Simulation summary

the ZrMg2O4(20-1) surface [C2/m, No. 12] (terminated by O over Mg) was studied in r²SCAN, where its unoccupied surface-state position below the conduction band edge equals 0.30 eV and its scalar surface stress ½ Tr f (positive if tensile) equals -0.5 N/m.
the Y6TeO12(11-20) surface [R-3, No. 148] (terminated by Y over O) was studied in r²SCAN, where its unoccupied surface-state position below the conduction band edge equals 0.34 eV and its scalar surface stress ½ Tr f (positive if tensile) equals 0.9 N/m.